Simulation summary

| compound | symmetry | system | method | remark | result |
|---|---|---|---|---|---|
| monoclinic Ca₂RhRuO₆ | P2₁/c | - | DFT-r2SCAN | - | saturation magnetic polarisation Js 0.31 T |
| tetragonal NaAuAl₂Se₄ | I-4 | - | DFT-PBEsol | - | volume per atom 24.9 Å3/atom |
| tetragonal La₅Ga₂Te | I4/mcm | - | DFT-r2SCAN | - | total spin mag. moment incl. SO coupling 1.57 μB per formula unit |
| orthorhombic SrBiO₂Br | Cmcm | v_Br | DFT-HSE06 | further charges may be stable | (+/0) thermodynamic transition level above the valence band edge 3.33 eV; (+/0) thermodynamic transition level below the conduction band edge 0.93 eV; (0/-) thermodynamic transition level above the valence band edge 3.90 eV; (0/-) thermodynamic transition level below the conduction band edge 0.36 eV |
| rhombohedral Ca₂CuAl | R3m | - | r²SCAN+rVV10 | - | E above hull 75 meV/atom; crystal binding energy relative to isolated atoms 3.22 eV per atom; mass density 2.48 g/cm3 |
| tetragonal VCrPt₁₄ | P4/mmm | - | DFT-r2SCAN | - | occupation n_3d per V atom 3.7; occupied V 3d band centre relative to EF -2.45 eV; occupation n_3d per Cr atom 4.9; occupied Cr 3d band centre relative to EF -2.27 eV; occupation n_5d per Pt atom 8.9; occupied Pt 5d band centre relative to EF -3.55 eV |
| cubic CaF₂(111)/orthorhombic MoO₃(100) heterojunction, coincidence cell 2 | - | - | r²SCAN+rVV10 with HSE06 band edges | - | barrier height for holes going from the film to the substrate -0.385 eV; barrier height for electrons going from the substrate to the film 5.90 eV |
| orthorhombic CsCrI₃ (cesium chromium triiodide) | Pbcn | - | r²SCAN+U+rVV10 | - | G 5.6 GPa; elastic modulus (E) 14.9 GPa; Poisson's coefficient ν 0.33; mass density 4.80 g/cm3; K 14.9 GPa; universal anisotropy index A^U 5.2 |
| rhombohedral La₂CuPdO₆ | R-3 | - | DFT-HSE06 | - | magnitude of the largest Cu magnetic moment within atomic spheres 0.77 μ_B |
| amorphous Si79Al21 oxynitride with 13% N | - | - | r²SCAN+rVV10 | a learned potential made the glass; the cells have voids | ρ 2.49 g/cm3 |
| AcMnOTe2 | C2/m | - | DFT-r2SCAN | - | net spin moment 0.82 Bohr magnetons per atom |
| trigonal Rb₃LiCr₂Br₉ | P-3m1 | - | r²SCAN+U+rVV10 | - | electron effective mass mn* (density of states) 0.51 mₑ; effective conduction band density of states (300 K) 9e+18 cm⁻³; gap to the next-higher conduction band in the same spin channel 0.22 eV; ΔE from CBM to opposite-spin CBM 2.38 eV; mh 1.9 mₑ; DOS effective mass m*_DOS (holes) 2.5 mₑ |
| monoclinic Tl₆IBr₅ | C2/m | - | r²SCAN+rVV10 | - | calculated band-gap energy 2.26 eV |
| Bi4Sb2S9 | C2/c | - | r²SCAN+rVV10 | - | net spin moment 0.00 Bohr magnetons per atom |
| orthorhombic ScCoSn | Cmcm | - | r²SCAN + SOC | - | orbital magnetic moment of cobalt with spins along c 0.055 μ_B; Co orbital moment for magnetization along the b axis 0.054 μ_B |
| orthorhombic Sr₂Sn₃Ge | Pmm2 | - | DFT-r2SCAN | - | single-crystal elastic constant C11 82.5 GPa; single-crystal elastic constant C12 17.9 GPa; single-crystal elastic constant C13 36.3 GPa; single-crystal elastic constant C22 53.7 GPa; single-crystal elastic constant C23 13.0 GPa; single-crystal elastic constant C33 74.8 GPa |